DFT results

triclinic AgO5TiV (P-1, #2) was studied in r2SCAN+rVV10, where its net spin moment equals 0.0 μB per atom. cubic N4Sc3Ta (Pm-3m, #221) was studied in r²SCAN, where its net spin moment equals 0.0 μB per atom. cubic O2U was studied in revPBE+D3, where its net spin moment equals 0.7 μB per atom. Within r²SCAN, monoclinic As4Cu3O16Zn3 (P2_1/c, #14) is found to have a net spin moment of 0.0 μB per atom. Within r²SCAN, V10Ga6C (P-31m) is found to have a net spin moment of 0.0 μB per atom. Li2Sr2PuN4 (C2/m) was studied in r²SCAN, where its net spin moment equals 0.0 μB per atom. monoclinic Ag2CuF6Mg (P2_1/c, #14) was studied in r²SCAN, where its net spin moment equals 0.0 μB per atom. monoclinic CaNiO4Rh (C2/c, #15) was studied in r2SCAN+U, where its net spin moment equals 0.1 μB per atom. orthorhombic FeNdO3 (Pnma, #62) was studied in revPBE (remark: in its own antiferromagnetic order; 4f moments left out), where its net spin moment equals 0.0 μB per atom. Within r²SCAN, Ni7Sn (P-6m2) is found to have a net spin moment of 0.5 μB per atom. Within r²SCAN, monoclinic CoIr4Rh2Ru (P2/m, #10) is found to have a net spin moment of 0.0 μB per atom. Within HSE12s, rhombohedral CsF6Os (R-3m, #166) (shear strain of +1.2% between the [1-100] and [11-20] directions) is found to have a net spin moment of 0.4 μB per atom.